r2SCAN run on beta-MoAg2O4 finished: depth of the self-trapped electron's level = 1.27 eV, electron self-trapping energy = 0.45 eV